CB electrons in TeSe<sub>5</sub> (C2) was studied in HSE06 with spin–orbit coupling, where its peak τ-scaled power factor σS²/τ at room temperature under the constraint abs(S) ≥ 100 μV K⁻¹ equals 4.0 ×10¹⁰ W/(m K² s) and its peak τ-scaled power factor σS²/τ at 600 K under the constraint abs(S) ≥ 100 μV K⁻¹ equals 25 ×10¹⁰ W/(m K² s).
Cs<sub>2</sub>MnNpO<sub>6</sub> (I4/mmm) was studied in r2SCAN+U, where its hull distance equals 169 meV per atom and its calculated density equals 6.21 g cm⁻³.
Within r2SCAN, Y<sub>2</sub>Zr<sub>2</sub>N<sub>3</sub> (R-3m) is found to have a mean atomic volume of 15.4 Å³ per atom.
Within HSE06, a (010) slab of Lu<sub>2</sub>S<sub>2</sub>Te (Immm) (5.2 Å thick film) is found to have a surface ionisation energy of 6.23 eV.
Zr<sub>2</sub>WMoS<sub>8</sub> (Pm) was studied in GFN1-xTB (tight binding), where its N(E) within ~0.4 eV of E<sub>F</sub> equals 0.514 states/eV per atom.
Within HSE06 with spin–orbit coupling, CB electrons in LaAg<sub>5</sub>F<sub>8</sub> (I-4m2) is found to have a thermopower S with 1e+18 carriers/cm³ at room temperature of -416 μV K⁻¹, a thermopower S with 1e+19 carriers/cm³ at room temperature of -224 μV K⁻¹ and a thermopower S with 1e+20 carriers/cm³ at room temperature of -74 μV K⁻¹.
Within PBEsol, a (110) slab of Zr<sub>2</sub>Ru<sub>3</sub>PdSi<sub>3</sub> (Amm2) (7.1 Å thick film) is found to have an electron work function of 4.25 eV.
Within r2SCAN, Mg<sub>2</sub>CdO<sub>3</sub> (P-3m1) is found to have a mean atomic volume of 10.5 Å³ per atom.
Within r2SCAN, NbGa3 (I4/mmm) is found to have an electron-phonon interaction constant λ<sub>el</sub>-ph of 0.11, a share of the total EPC constant due to the three lowest-frequency phonon branches of 19 %, a superconducting transition temperature of 0.00 K, a T<sub>c</sub>^aniso of 0.00 K, a phonon-enhanced Sommerfeld coefficient of 1.7 mJ/(K² mol of formula units) and a spin-summed density of states at the Fermi energy of 0.16 per eV per atom.
Ce<sub>2</sub>HfSe<sub>5</sub> (Pnma) was studied in r2SCAN, where its hull distance equals 0.0 meV per atom, its cohesive energy E<sub>c</sub> equals 5.35 eV per atom, its calculated density equals 7.18 g cm⁻³ and its E<sub>form</sub> (SOC) equals -1.974 eV per atom.
Within HSE06 with spin–orbit coupling, LaPdP (P6<sub>3</sub>/mmc) is found to have a thermopower S (undoped, T = 300 K) of -7 μV K⁻¹, a thermopower S (undoped, T = 600 K) of -9 μV K⁻¹ and a thermopower S (undoped, T = 900 K) of -6 μV K⁻¹.
Within r2SCAN, MgPtZn<sub>2</sub> (I4/mmm) is found to have a (1/ρ)(dρ/dT) at room temperature of 0.35 % per K, an electrical resistivity at 77 K of 1.6 micro-ohm cm, a 8 nm wire resistivity at room temperature along the best of three axes of 19 micro-ohm cm, a current-weighted electron mean free path at room temperature of 17 nm, a Drude scattering time τ at room temperature of 14 fs and an electronic thermal conductivity κ<sub>e</sub> at room temperature estimated using the Wiedemann-Franz law of 94 W/m·K.
MnTi(PO<sub>4</sub>)<sub>2</sub> (R3) was studied in r2SCAN+U, where its absolute difference between majority- and minority-spin VBM energies equals 1.27 eV and its E<sub>CBM</sub>(opposite spin) − E<sub>CBM</sub> equals 0.00 eV.
Within r2SCAN, Mn<sub>6</sub>Fe<sub>7</sub> (R3m) is found to have a largest atomic magnetic moment of 3.77 μ_B, a saturation magnetisation μ_0M_s of 0.00 T and an unsigned degree of spin polarisation at E<sub>F</sub> of 0.00 %.
SrAl6 (P4/mmm) (on the lattice of SrGa6) was studied in HSE06, where its N(E) within ~0.2 eV of E<sub>F</sub> equals 0.249 states/eV per atom.
diiron silicide (P-3m1) was studied in PBEsol, where its N(E) within ~0.2 eV of E<sub>F</sub> equals 0.584 states/eV per atom, its spin polarisation in the vicinity of the Fermi level equals 52.52 %, its largest local magnetic moment (spin contribution) equals 2.520 μ_B, its E<sub>MAE</sub> (easy axis > 0) equals -0.040 meV per atom, its magnetocrystalline anisotropy energy density (positive for an easy axis) equals -0.623 MJ/m³ and its orbital contribution to the magnetic moment of the most magnetic element equals 0.015 μ_B.
Within r2SCAN+rVV10, the NaCl(110) [Fm-3m]/BAs(110) [F-43m] interface is found to have a work of separation of 0.298 J/m^2, a shortest film–substrate distance of 1.92 Å and an interface dipole (ID) of -1.34 eV.
Within r2SCAN, Ag<sub>5</sub>MgSbO<sub>6</sub> (P-31c) (for T = 300 K) is found to have a 50% thermal conductivity accumulation frequency at 100 nm grain size of 67 cm^-1 and a 90% thermal conductivity accumulation frequency at 100 nm grain size of 320 cm^-1.
Within r2SCAN with spin–orbit coupling, valence-band holes in USb<sub>2</sub>O<sub>6</sub> (C2/m) (remark: The undoped crystal's own electrons and holes change the coefficient by 10 μV/K or more up to 10¹⁸ per cm³ at 900 K, and the second set's often at heavier doping and lower temperature too. Those values hang on the gap, and on giving electrons and holes the same relaxation time. r2SCAN usually makes a gap too narrow. HSE06 gives these bands a gap of 2.43 eV) is found to have a (PF/τ)_max (300 K) of 4.5 ×10¹⁰ W/(m K² s), a (PF/τ)_max (600 K) of 12 ×10¹⁰ W/(m K² s) and a (PF/τ)_max (900 K) of 20 ×10¹⁰ W/(m K² s).
Within r2SCAN+U, the random-alloy phase of CaV<sub>1.25</sub>Sc<sub>0.75</sub>O<sub>4</sub> (P2<sub>1</sub>/c) is found to have an average first-neighbour V–O interatomic distance of 2.05 Å and an average first-neighbour Sc–O interatomic distance of 2.11 Å.
Pt<sub>7</sub>Cu<sub>2</sub> (P-31m) was studied in r2SCAN, where its C<sub>11</sub> equals 402 GPa, its C<sub>12</sub> equals 189 GPa, its C<sub>13</sub> equals 174 GPa, its C<sub>33</sub> equals 364 GPa, its C<sub>44</sub> equals 55.8 GPa and its C<sub>15</sub> equals 17.3 GPa.
Within PBEsol, Na<sub>2</sub>CrOCl<sub>5</sub> (Cm) is found to have a mean atomic volume of 23.5 Å³ per atom.
C4S3Cl4 (P-1) was studied in HSE06, where its calculated band-gap energy equals 2.92 eV.
Cr<sub>4</sub>AlSiC<sub>2</sub> (P-6m2) was studied in r2SCAN, where its enthalpy of formation equals -0.11 eV per atom.
Bi<sub>5</sub>In<sub>2</sub>O<sub>12</sub> (C2/m) was studied in r2SCAN, where its C<sub>55</sub> equals 43.5 GPa, its C<sub>66</sub> equals 43.8 GPa, its C<sub>15</sub> equals 17.0 GPa and its C<sub>35</sub> equals -7.9 GPa.
Within HSE06, a sulfur–vacancy defect pair (SP–VP) in zinc-blende gallium(III) phosphide (F-43m) (remark: S_P–v_P(-2) can rearrange into a lower defect; S_P–v_P can rearrange into a lower defect; v_P(-3) can rearrange into a lower defect; v_P can rearrange into a lower defect; a lower state of v_P(-3) may be missing) is found to have an association energy (> 0 is attractive) for (S<sub>P</sub>-V<sub>P</sub>)<sup>-2</sup> formed from S<sub>P</sub><sup>+1</sup> + V<sub>P</sub><sup>-3</sup> of 1.18 eV.
In<sub>2</sub>N (P6<sub>3</sub>mc) (in the Sc<sub>2</sub>N lattice) was studied in r2SCAN+SOC, where its N(E) within ~0.2 eV of E<sub>F</sub> equals 0.211 states/eV per atom.
Na<sub>3</sub>Tl<sub>3</sub>MnCl<sub>8</sub> (R-3m) was studied in r2SCAN+U+rVV10, where its ab-plane effective electron mass equals 0.58 m_e and its effective electron mass in the c direction equals 0.76 m_e.
SrCaPt<sub>3</sub>Zn (R3m) (+0.75% axial strain in the [1-100] direction) was studied in MACE-MPA-0 (machine-learned potential), where its lowest optical-branch frequency at the BZ center (negative for an imaginary mode) equals 71.84 cm^-1.
Ni<sub>2</sub>MnIrO<sub>8</sub> (Cmmm) was studied in r2SCAN+U, where its magnetic moment equals 0.12 μ_B/atom.
Within r2SCAN+rVV10 with HSE06 band edges, a tellurium interstitial (Te<sub>i</sub>) in 3R-molybdenum ditelluride (R3m) (remark: further charges may be stable) is found to have a number of unpaired electrons in the +2 charge state of 0.00, a number of unpaired electrons in the 0 charge state of 0.00 and a number of unpaired electrons in the -1 charge state of 1.
La<sub>7</sub>GeBi<sub>2</sub>N<sub>2</sub> (I4/mmm) was studied in r2SCAN+rVV10, where its plasma energy equals 3.14 eV, its √⟨v_F²⟩ equals 3.70 ×10⁵ m/s, its ρ<sub>0λ</sub> product equals 19.9 ×10⁻¹⁶ Ω m², its minimum unscreened plasma frequency equals 1.48 eV, its ω<sub>p</sub>,max equals 3.70 eV and its ρλ along the most favorable axis equals 14.6 ×10⁻¹⁶ Ω m².